First-principles data

Calculations on CdP2O6 (C2/c, no. 15) with MACE-MPA-0 (machine-learned potential) yield a cell volume V of 488.3 Å³ and a number of atoms in the cell of 36.
Calculations on TiRu2IrAl2 (Cmmm) with DFT (PBEsol) yield a unit cell volume (12 atoms) of 162.8 Å³.